Calculated properties

## Ag₂HgS₄Si (space group I4̄2m), N_S center, at the defect's most favorable μ limit
r2SCAN with HSE06 band edges results
formation energy with Fermi level in mid gap: 2.87 eV

## AsCaFMgO₄ (space group C2/c), S_F center, at the defect's most favorable μ limit
r2SCAN with HSE06 band edges results
remark: further charges may be stable
formation energy with Fermi level in mid gap: 4.19 eV

## SrLaAsSe (space group R3m), N on Se's site, in the growth that favours it most
r2SCAN+rVV10 with HSE06 band edges results
formation energy with Fermi level in mid gap: 1.07 eV

## Ba₂S₄Ti (space group Pnma), La_Ba center, 4c site at fractional coordinates (0.02, 0.25, 0.17), growth optimized for forming this defect
r2SCAN+rVV10 with HSE06 band edges results
remark: further charges may be stable
formation energy with Fermi level in mid gap: -0.05 eV

## As₂Mg₂Sr (space group P3̄m1), C_As center, at the defect's most favorable μ limit
r2SCAN+rVV10 with HSE06 band edges results
remark: further charges may be stable
formation energy with Fermi level in mid gap: 1.85 eV

## Ca2MgWO6 (space group P21/c), Mg vacancy, in the growth that favours it most
r2SCAN with HSE06 band edges results
remark: further charges may be stable
formation energy with Fermi level in mid gap: 2.09 eV

## zinc silicate-III (space group Pnma), Eu_Zn center, at the defect's most favorable μ limit
r2SCAN with HSE06 band edges results
formation energy with Fermi level in mid gap: 0.71 eV

## CdZn2S3 (space group Cc), Li on Cd's site, in the growth that favours it most
r2SCAN with HSE06 band edges results
formation energy with Fermi level in mid gap: 0.06 eV

## HP2-silicon disulfide, O_S center, 4e site at (0.41, 0.14, 0.58), most favorable growth conditions for the defect
r2SCAN with HSE06 band edges results
formation energy with Fermi level in mid gap: 0.53 eV

## silver hexaselenohypodiphosphate (space group P2₁2₁2₁), S_Se center, under growth conditions most conducive to the defect, on the 4a site at (0.24, 0.2, 0.79)
r2SCAN with HSE06 band edges results
remark: further charges may be stable
formation energy with Fermi level in mid gap: 0.05 eV

## Ag2BeSnSe4 (space group I-42m), N on Se's site, in the growth that favours it most
r2SCAN+rVV10 with HSE06 band edges results
formation energy with Fermi level in mid gap: 2.80 eV

## Ge₄S₃Se (space group P1̄), N_Se center, at the defect's most favorable μ limit
r2SCAN+rVV10 with HSE06 band edges results
remark: further charges may be stable
formation energy with Fermi level in mid gap: 1.61 eV

## iridium diphosphide (space group P2₁/c), C_P center, 4e site at (0.17, 0.12, 0.81), most favorable growth conditions for the defect
r2SCAN with HSE06 band edges results
formation energy with Fermi level in mid gap: 2.52 eV

## CdCu₂GeS₂Se₂ (space group C2), In_Cd center, at the defect's most favorable μ limit
r2SCAN with HSE06 band edges results
formation energy with Fermi level in mid gap: 0.35 eV

## N₂SeZr₂ (space group P6₃/mmc), V_Zr center, at the defect's most favorable μ limit
r2SCAN with HSE06 band edges results
formation energy with Fermi level in mid gap: 6.13 eV

## Cu2Ga2SeS3 (space group C2), Ga vacancy, in the growth that favours it most
r2SCAN with HSE06 band edges results
remark: further charges may be stable
formation energy with Fermi level in mid gap: 1.75 eV

## Li₂O₂Pd (space group Immm), Zn_Li center, at the defect's most favorable μ limit
r2SCAN with HSE06 band edges results
remark: further charges may be stable
formation energy with Fermi level in mid gap: 1.35 eV

## Mg₃O₄Zn (space group Pm3̄m), V_Zn center, at the defect's most favorable μ limit
r2SCAN with HSE06 band edges results
remark: further charges may be stable
formation energy with Fermi level in mid gap: 0.45 eV

## H₆NaRuY (space group F4̄3m), Zr_Y center, at the defect's most favorable μ limit
r2SCAN with HSE06 band edges results
formation energy with Fermi level in mid gap: 1.37 eV

## Cd₃Hg₂S₄Se (space group I4̄m2), V_S center, 4f position, fractional coordinates 0, 0.5, 0.65, optimal growth conditions for forming this defect
r2SCAN+rVV10 with HSE06 band edges results
remark: further charges may be stable
formation energy with Fermi level in mid gap: 1.16 eV

## Ba3(VO)2(PO4)4 (space group P-1), N on O's site, site 2i at 0.05 0.48 0.13, in equilibrium with the phases into which the crystal would decompose
r2SCAN with HSE06 band edges results
formation energy with Fermi level in mid gap: 4.21 eV

## Mg2HgSe3 (space group Cc), Se on Hg's site, in the growth that favours it most
r2SCAN+rVV10 with HSE06 band edges results
remark: further charges may be stable
formation energy with Fermi level in mid gap: 1.64 eV

## α-Al2O3 (space group R-3c), P on O's site, in the growth that favours it most
r2SCAN with HSE06 band edges results
remark: further charges may be stable
formation energy with Fermi level in mid gap: 6.64 eV

## Ag2SnGeS4 (space group Pmn21), S vacancy, site 4b at 0.2 0.19 0.59, in the growth that favours it most
r2SCAN with HSE06 band edges results
remark: further charges may be stable
formation energy with Fermi level in mid gap: 0.97 eV

## Ac₂BiRb₃S₆ (space group C2/m), Sn_Bi center, at the defect's most favorable μ limit
r2SCAN+rVV10 with HSE06 band edges results
formation energy with Fermi level in mid gap: 0.51 eV

## Hf2(CN2)N2 (space group P-3m1), Zr on Hf's site, in equilibrium with the phases into which the crystal would decompose
r2SCAN with HSE06 band edges results
remark: further charges may be stable
formation energy with Fermi level in mid gap: 0.11 eV

## N₄Sr₃W (space group Pmn2₁), V_N center, under growth conditions most conducive to the defect, on the 2a site at (0, 0.82, 0.14)
r2SCAN with HSE06 band edges results
remark: further charges may be stable
formation energy with Fermi level in mid gap: 0.46 eV

## AlInSb₂ (space group R3m), O_Sb center, under growth conditions most conducive to the defect, on the 3a site at (0, 0, 0.62)
r2SCAN+rVV10 with HSE06 band edges results
formation energy with Fermi level in mid gap: 3.26 eV

## BrCuO₂Sr₂ (space group R3̄m), O_Br center, at the defect's most favorable μ limit
r2SCAN with HSE06 band edges results
remark: further charges may be stable
formation energy with Fermi level in mid gap: 1.63 eV

## SrMoO4 (space group P21/c), F on O's site, site 4e at 0.34 0.6 0.01, in the growth that favours it most
r2SCAN with HSE06 band edges results
remark: further charges may be stable
formation energy with Fermi level in mid gap: 0.34 eV

## KS₅Ta (space group P2₁/c), V_K center, 4e site at (0.35, 0.64, 0.93), most favorable growth conditions for the defect
r2SCAN with HSE06 band edges results
remark: further charges may be stable
formation energy with Fermi level in mid gap: 0.20 eV

## HgCdS2 (space group Pna21), Li on Hg's site, in the growth that favours it most
r2SCAN+rVV10 with HSE06 band edges results
remark: further charges may be stable
formation energy with Fermi level in mid gap: 0.34 eV